1. orthorhombic Al1 Ge3 Y4 (space group Pmm2): r2SCAN states at the Fermi level per eV per atom of its element (Y 4d) 0.83, states at the Fermi level per eV per atom of its element (Al 3p) 0.30, states at the Fermi level per eV per atom of its element (Ge 4s) 0.007, states at the Fermi level per eV per atom of its element (Ge 4p) 0.17
2. orthorhombic Pt2 Sc3 Zr1 (space group Pmc21): r2SCAN shear modulus 33.2 GPa, Young's modulus 90.2 GPa, Poisson ratio 0.36, density 8.37 g/cm³, hydrostatic bulk modulus 105 GPa, universal anisotropy index 1.0
3. TaSn4S8Se2 (space group P3m1): rev-vdW-DF2 volume 23 Å³/atom
4. cubic Au1 In1 Ti1 (space group F-43m), temperature: 300: derived from AMSET without the carriers' screening of phonons (r2SCAN's bands fitted to HSE06's, with spin-orbit coupling), and from the phonons' Boltzmann equation (r2SCAN) peak figure of merit with electrons at 600 K for the lattice scaled from 300 K 0.55
5. trigonal Sm2O2Se(01-11) on top of rhombohedral BaTiO3(11-20): r2SCAN+rVV10 work of separation 0.928 J/m², shortest distance across 2.33 Å, interface dipole 0.735 eV
6. orthorhombic Ag3 Ga2 La1 (space group Cmmm): r2SCAN quadrupole coupling size (Ga) 14.5 MHz, highest NQR line (Ga) 7.32 MHz
7. triclinic Ga1 P1 S1 Se3 (space group P1): PET-MAD-S 1.6 (machine-learned potential) bulk modulus 23 GPa
8. monoclinic Mo3 O14 P2 Sr1 (space group P21/m): r2SCAN+U and HSE06 static dielectric constant 11